First-principles data

crystal & symmetry & functional & result \\
\hline
Ir$_{12}$NiRu$_3$ & Immm, No. 71 & r²SCAN & volume of the unit cell 446.6 Å³; number of formula units Z 2 \\
β-hafnium nitride chloride & - & PBE+D3(BJ) & volume of the unit cell (hexagonal axes) 306.1 Å³; number of formula units Z 6; volume per atom 17.00 Å³ \\
Cs2LiAgH4 & F-43m & HSE06 & volume of the unit cell 620.8 Å³; number of atoms in the cell 32 \\
Hf$_2$AuSi$_2$ & P4/mbm, No. 127 & r²SCAN & volume of the unit cell (Z = 2) 168.4 Å³ \\
zinc-blende cadmium(II) oxide & - & PBE+D4 & volume of the unit cell 133.6 Å³; number of formula units Z 4 \\
Sc$_4$Pd$_4$SnPb & P4/m, No. 83 & r²SCAN & volume of the unit cell 191.9 Å³; number of atoms in the cell 10; volume per atom 19.19 Å³ \\
Hg2STe & P3m1 & rSCAN & volume of the unit cell 123.4 Å³; number of atoms in the cell 4 \\
Nb$_2$N$_2$SO & P$\bar{1}$, No. 2 & PBEsol & volume of the unit cell 143.8 Å³; number of formula units Z 2; volume per atom 11.98 Å³ \\
Fe4Ti2O9 & Cc & r²SCAN & volume of the unit cell 612.6 Å³; number of atoms in the cell 60 \\
Hf$_3$NbC$_2$Si$_2$ & P3m1, No. 156 & r2SCAN+rVV10 & volume of the unit cell 119.4 Å³; number of atoms in the cell 8 \\
LaPtCuGe2 & P4/nmm & r²SCAN & volume of the unit cell (10 atoms) 189.4 Å³ \\
argyrodite Li$_6$PO$_5$Cl & - & PBEsol & volume of the unit cell 554.1 Å³; number of formula units Z 4 \\
ordered GeS$_{0.75}$Se$_{0.25}$ & Imm2, No. 44 & rev-vdW-DF2 & volume of the unit cell 334.1 Å³; number of atoms in the cell 16; volume per atom 20.88 Å³ \\
Ge$_2$AlTaO$_6$ & R3, No. 146 & rev-vdW-DF2 & volume of the unit cell (hexagonal axes) 426.8 Å³; number of formula units Z 3 \\
Ag$_3$Fe$_3$Ga$_2$Se$_8$ & P$\bar{4}$, No. 81 & r²SCAN & volume of the unit cell (Z = 1) 385.6 Å³ \\
Br$_{2}$I$_{2}$Ir & P$\bar{1}$ & r2SCAN+rVV10 & volume of the unit cell (Z = 16) 2606 Å³ \\
Sc4RuPd3 & P4/mmm & r²SCAN & volume of the unit cell 139.5 Å³; number of atoms in the cell 8 \\
WMoC & P$\bar{3}$m1, No. 164 & optB86b-vdW & volume of the unit cell (6 atoms) 75.12 Å³; volume per atom 12.52 Å³ \\
SrCoZn & Imma, No. 74 & r²SCAN & volume of the unit cell 239.2 Å³; number of formula units Z 4 \\
AlGa3O4 & C2 & r2SCAN+D3(BJ)-ATM & volume of the unit cell 209.7 Å³; number of atoms in the cell 16 \\
ytterbium(II) bromide & Pbcn, No. 60 & r²SCAN & volume of the unit cell 391.8 Å³; number of atoms in the cell 12 \\
LiCa2Ga2N2F & I4/mmm & r²SCAN & volume of the unit cell (Z = 2) 235.5 Å³ \\
Ni$_2$Pt$_3$PdSi$_3$ & Amm2, No. 38 & PBEsol & volume of the unit cell (Z = 2) 240.6 Å³ \\
CuPtO$_2$ & Pmna, No. 53 & r²SCAN & volume of the unit cell (8 atoms) 94.24 Å³ \\